Q: What does r2SCAN meta-GGA give for Ca2CdN2 in I4/mmm?
A: The heat of formation is -0.68 eV per atom.